First-principles data

* TmPdSb (F-43m): HSE12 (remark: doubtful: the cells may be in different spin or electronic states, so their differences needn't come from the stated change) unit cell volume 279.0 Å³, number of atoms in the cell 12, volume per atom 23.25 Å³